Crystal & Space group & Case & Functional & Result \\
\hline
tetragonal MgZrN2 & I41/amd, #141 & -2% (001) biaxial strain & PBEsol on HSE06 bands + SOC & 300 K electron mobility averaged over x, y and z 466.1 cm²/(V s); average in-plane electron mobility at 300 K (strain plane) 640.3 cm²/(V s); electron mobility μ_⊥ (perpendicular to the strained plane, T = 300 K) 117.6 cm²/(V s); isotropically averaged hole mobility (T = 300 K) 162.9 cm²/(V s); in-plane averaged hole mobility μ_h (strained plane, T = 300 K) 212.4 cm²/(V s); hole mobility perpendicular to the strained plane at 300 K 63.81 cm²/(V s) \\
monoclinic Cu3ReBr2F6 & C2/m, #12 & - & DFT-r2SCAN & local magnetic moment on Re 1.31 Bohr magnetons \\
tetragonal Sr3In2O6 & I4/mmm, #139 & - & r²SCAN + SOC & band gap E_g including spin-orbit coupling (r2SCAN) 1.45 eV \\
tetragonal V4Co5As5 & I-4, #82 & - & DFT-r2SCAN & F_vib(50 K) 44 meV per atom; F_vib(100 K) 43 meV per atom; F_vib(200 K) 32 meV per atom; F_vib(298 K) 11 meV per atom; F_vib(600 K) -93 meV per atom; F_vib(1000 K) -290 meV per atom \\
monoclinic Ba2OBrI & C2/m, #12 & keeping the Sr2OBrI lattice & DFT-PBEsol & lowest optical phonon frequency at Γ (imaginary shown as negative) 21.87 cm-1; mean high-frequency relative permittivity 3.803; long-wavelength refractive index n_∞ averaged over polarisation directions 1.950 \\
Ca2Ni4GeSi3 & P-4m2 & - & DFT-r2SCAN & second-order elastic constant C11 201 GPa; second-order elastic constant C12 50.8 GPa; second-order elastic constant C13 94.0 GPa; second-order elastic constant C33 175 GPa; second-order elastic constant C44 68.2 GPa; second-order elastic constant C66 41.3 GPa \\
rhombohedral RbOsF6 & R-3m, #166 & - & DFT-PBEsol & G_H 7.46 GPa; Young's modulus E in the Hill approximation 19.50 GPa; elastic tensor component C11 31.31 GPa; elastic tensor component C12 14.02 GPa; elastic tensor component C13 7.39 GPa; elastic tensor component C33 32.54 GPa \\
monoclinic Ba2Mg3H10 & C2/m, #12 & n-type carriers & r²SCAN + SOC & Seebeck coefficient α for a doping density of 1e+18/cm³ at 600 K -589 uV/K; Seebeck coefficient α for a doping density of 1e+19/cm³ at 600 K -391 uV/K; Seebeck coefficient α for a doping density of 1e+20/cm³ at 600 K -201 uV/K; Seebeck coefficient α for a doping density of 1e+21/cm³ at 600 K -61 uV/K \\
tetragonal ZrTa3Si4Te4 & I4mm, #107 & -1.2% (001) biaxial strain & r²SCAN+D3(BJ) & lowest optical phonon frequency at Γ (imaginary shown as negative) 72.88 cm-1 \\
monoclinic Ca2Hf3S8 & C2/m, #12 & - & DFT-r2SCAN & bulk elastic modulus 60 GPa \\
tetragonal ordered FeRh2In0.5Ga0.5 & P4/mmm, #123 & - & DFT-r2SCAN & J_s 0.92 T; spin polarization ratio at the Fermi level -41 % \\
cubic La2NiGa6 & Fm-3m, #225 & - & DFT-r2SCAN & reflectivity at 450 nm 62 %; reflectivity at 550 nm 60 %; reflectivity at 633 nm 58 %; reflectivity at 650 nm 58 % \\